Computed values

Within hybrid DFT (HSE06), ordered Na0.5Li0.5AgSrS2 (#8) (remark: doubtful: it includes the strain energy of another functional's geometry) is found to have an energy of mixing from NaLi3Sr2S4 and NaAg3Sr2S4 in the Cm structure of -7.392 meV/atom.